DFT results

formula & space group & functional & result \\
\hline
trigonal Ca2SCl2 & P-3m1, #164 & MACE-MPA-0+D3(BJ) (machine-learned potential) & conventional cell volume (5 atoms) 126.1 Å³ \\
orthorhombic In3Y2 & Fdd2, #43 & DFT (r2SCAN) & unit cell volume (40 atoms) 1047 Å³ \\
α-Hg & R-3m, #166 & DFT (PBEsol) & volume of the unit cell (hexagonal axes, 3 atoms) 75.26 Å³ \\
Hf2Al & P63/mmc & hybrid DFT (HSE06) & conventional cell volume (6 atoms) 119.7 Å³ \\
orthorhombic Cd3MgS2Se2 & Fmm2, #42 & MACE-MPA-0+D3(BJ) (machine-learned potential) & unit cell volume 841.0 Å³; number of formula units Z 4; volume per atom 26.28 Å³ \\
orthorhombic AgRbH2Cl4 & I222, #23 & PBEsol+D3 & volume of the unit cell (16 atoms) 352.1 Å³; volume per atom 22.01 Å³ \\
monoclinic PdRbCsSe2 & C2/m, #12 & DFT (r2SCAN) & unit cell volume 625.2 Å³; number of formula units Z 4 \\
triclinic V3OF11 & P1, #1 & r2SCAN+U+rVV10 & unit-cell volume 366.9 Å³; number of formula units Z 2 \\
orthorhombic Al5AuMoNb & Pmm2, #25 & PET-OMAD-S (machine-learned potential) & volume of the conventional unit cell 123.4 Å³; number of formula units Z 1 \\
GaB2NSb2 & P3m1 & DFT (PBEsol) & cell volume (6 atoms) 96.78 Å³ \\
cubic VAlO4 & F-43m, #216 & r2SCANh & volume of the conventional unit cell (24 atoms) 499.2 Å³ \\
Ta4Mn & I4/m & PET-OMat-S (machine-learned potential) & volume of the conventional unit cell (Z = 2) 168.1 Å³; volume per atom 16.81 Å³ \\
orthorhombic MnCaNaO4 & Pnma, #62 & r2SCAN+U & volume of the conventional unit cell 392.8 Å³; number of atoms in the cell 28 \\
tetragonal Zn3MgO4 & I-42m, #121 & PET-OMat-S+D3(BJ) (machine-learned potential) & cell volume 193.1 Å³; number of formula units Z 2 \\
tetragonal PtNb7 & I4/mmm, #139 & vdW-DF3-opt1 & unit cell volume 275.6 Å³; number of formula units Z 2 \\
trigonal TaSi3C4 & P3m1, #156 & GFN1-xTB (tight binding) & unit cell volume (8 atoms) 95.20 Å³ \\
RbNaF2 & P4/mmm & SevenNet-l3i5 (machine-learned potential) & cell volume 77.81 Å³; number of formula units Z 1 \\
rhombohedral CuBiP2S6 & R-3, #148 & r2SCAN+rVV10 & cell volume V (hexagonal axes, Z = 6) 1334 Å³; volume per atom 22.23 Å³ \\
HgS & P63mc & SevenNet-l3i5+D3(BJ) (machine-learned potential) & unit cell volume (Z = 6) 312.7 Å³; volume per atom 26.06 Å³ \\
B2 RhY & Pm-3m, #221 & DFT (PBE) & unit cell volume 40.50 Å³; number of formula units Z 1 \\
cubic Ga8Cu7 & Pm-3m, #221 & DFT (r2SCAN) & unit cell volume 209.4 Å³; number of atoms in the cell 15 \\
monoclinic Au5Co & C2/m, #12 & EAM (force field) & conventional cell volume 192.1 Å³; number of atoms in the cell 12; volume per atom 16.00 Å³ \\
orthorhombic AuPt3La4 & Pmm2, #25 & DFT (LDA) & unit cell volume 194.1 Å³; number of atoms in the cell 8 \\
PbSe2 & Pa-3 & PET-OMAD-S (machine-learned potential) & cell volume V (Z = 4) 365.3 Å³ \\